At the DFT (PBEsol) level, rhombohedral Mg3Ti4C3O4 in R-3m shows a net magnetic moment of 0.00 μB/formula unit.